cubic BaSrInSbO₆ (space group F4̄3m) was studied in r2SCAN shifted to the HSE06 gap, where its energy at which direct absorption first reaches 10 per micrometre equals 5.39 eV, its α_direct at λ = 589 nm equals 0.00 per μm and its ideal solar cell efficiency η (thickness L = 0.5 μm, direct absorption) equals 0.9 %.
monoclinic Sr₂ZnO₂Br₂ (space group C2/m) (+0.5% biaxial strain in the (100) plane) was studied in GGA-PBEsol, where its ΔE vs. the undeformed cell equals 0.219 meV atom⁻¹ and its average in-plane stress (tensile positive) equals 0.326 GPa.
Within r2SCAN+SOC, rhombohedral niobium gallium phosphide Nb₂GaP (space group R3̄m) is found to have a formation energy per atom of -0.50 eV/atom.
Within r2SCAN+rVV10, GeTe2 (space group I-42d) (at 600 K) is found to have a lattice contribution to the thermal conductivity along a within one grain of size 100 nm of 0.47 W/mK, an intragrain lattice thermal conductivity along b for a grain size of 100 nm of 0.47 W/mK and a c-axis κph within one 100 nm crystallite of 0.76 W/mK.
hexagonal nickel tin antimonide Ni₆SnSb (space group P6̄m2) was studied in GGA-PBEsol, where its polycrystalline longitudinal elastic wave velocity vl equals 5.412 km s⁻¹, its speed of sound (shear waves, polycrystal) equals 2.724 km s⁻¹ and its θD^el equals 392.7 K.
Within r2SCAN+rVV10, orthorhombic tantalum bromide Ta₃Br₇ (space group Cmce) is found to have a calculated lowest direct bandgap including spin-orbit interaction of 1.29 eV.
RuO2 (space group P42/mnm) (-2.25% biaxial strain in the (001) plane) was studied in HISS, where its wavenumber of the lowest-lying optical phonon at the Brillouin zone centre (negative if imaginary) equals 193.1 cm^-1.
Within r2SCAN+rVV10, amorphous GeAsS (atomic ratio Ge:As:S = 37:30:33) (remark: a learned potential made the glass; this method failed its lab check; its conductivities tend to be low) is found to have a thermal conductivity at 600 K from Allen-Feldman theory of 0.235 W/mK.